First-principles data

HSE06+BSE gives Na2MgBr2Cl2 (space group I4/mmm) a binding energy of the lowest direct exciton of 0.636 eV, an energy of the lowest bright exciton of 4.541 eV and a refractive index at 589 nm with excitons of 1.852.
r²SCAN predicts that LiNbIr6 (space group Fm-3m) has a shear modulus of 157 GPa and a Young's modulus of 399 GPa.
r²SCAN gives Li6NBr3 (space group P21/c) an elastic constant (C44) of 20.1 GPa, an elastic constant (C55) of 18.3 GPa, an elastic constant (C66) of 9.2 GPa, an elastic constant (C15) of -0.1 GPa, an elastic constant (C25) of 4.7 GPa and an elastic constant (C35) of -1.9 GPa.
AFQMC predicts that CsIO3 (space group R3m) has a cohesive energy of 3.113 eV/atom.
HSE06 + SOC gives holes in Al6C3N2 (space group R-3m) a Seebeck coefficient at 300 K (doping 1e+18 per cm³) of 622 μV/K, a Seebeck coefficient at 300 K (doping 1e+19 per cm³) of 447 μV/K, a Seebeck coefficient at 300 K (doping 1e+20 per cm³) of 247 μV/K and a Seebeck coefficient at 300 K (doping 1e+21 per cm³) of 57 μV/K.
r2SCAN+rVV10 gives NiAl2S4 (space group P-3m1) a formation energy of -1.03 eV/atom.
r²SCAN gives Sr7Pd2Ag2 (space group Imm2) a width of hyperbolic range of 0.00 eV and a mean interband ε2 from 800 to 2500 nm of 31.
r2SCAN with HSE06 band edges gives the point defect La_Ca in Ca3Ga2P4 (space group C2/c) (site 8f at 0.12 0.37 0.98, in the growth that favours it most) a formation energy with Fermi level at valence band top (charge +1) of 0.04 eV.
PBEsol gives MgAg4Sn (space group F-43m) a formation energy of -0.07 eV/atom.
r2SCAN+rVV10 gives face-centered cubic Pb(111) covered by hexagonal Zn(0001) a work of separation of 0.92 J/m², a shortest distance across of 3.00 Å and a contact potential of 0.68 eV.
r²SCAN gives Sc2MgTiC (space group P4/mmm) a states at the Fermi level per eV per atom of its element (Sc 3d) of 0.68, a states at the Fermi level per eV per atom of its element (Ti 3d) of 1.06 and a states at the Fermi level per eV per atom of its element (C 2p) of 0.070.
r²SCAN predicts that CeAsOSe2 (space group P21/m) has a nearest neighbours (Ce–O) of 2.34 Å and a nearest neighbours (As–Se) of 2.41 Å.
HSE06 + SOC predicts that electrons in RuSi4P4 (space group P1) has a highest power factor over relaxation time (300 K) of 11 ×10¹⁰ W/(m K² s), a highest power factor over relaxation time (600 K) of 35 ×10¹⁰ W/(m K² s) and a highest power factor over relaxation time (900 K) of 64 ×10¹⁰ W/(m K² s).
r2SCAN-L gives GeSeS (space group P21/c) (2 + 2 superlattice) a mean electron effective mass of 0.82 m_e.
HSE06 gives SrGaOsO6 (space group P312) a sizes of the largest moments within atomic spheres (Os) of 0.42 μB.
r²SCAN predicts that MnRu3(20-21) (space group P63/mmc) has a work function of 4.73 eV.